DFT results

With PET-OMat-S (machine-learned potential), we obtain for tetragonal Al$_3$WTi$_2$Sc$_2$ (I$\bar{4}$m2, No. 119) a unit cell volume (Z = 2) of 281.0 Å³.
Calculations on Si5C (I-4m2) with r²SCAN yield a unit cell volume (Z = 2) of 197.8 Å³.
Calculations on trigonal Mg$_2$CaP$_2$O$_8$ (P$\bar{3}$, No. 147) with r2SCAN+D4 yield a unit cell volume (13 atoms) of 172.4 Å³.
With SevenNet-l3i5 (machine-learned potential), we obtain for monoclinic MnV$_{10}$ (C2/m, No. 12) a unit cell volume of 291.5 Å³, a number of formula units Z of 2 and a volume per atom of 13.25 Å³.
With PBE, we obtain for BaPbMn2O6 (P-6m2) a unit cell volume (Z = 1) of 136.2 Å³ and a volume per atom of 13.62 Å³.
With PBEsol, we obtain for Li2Si13C13 (R3m) a unit cell volume (hexagonal axes) of 898.8 Å³ and a number of formula units Z of 3.
With r2SCAN+rVV10, we obtain for tetragonal ScGeO (P4/nmm, No. 129) a unit cell volume (Z = 2) of 92.94 Å³.
Calculations on trigonal Ti$_2$Mg$_3$O$_5$ (P$\bar{3}$m1, No. 164) with r²SCAN yield a unit cell volume (Z = 1) of 93.40 Å³.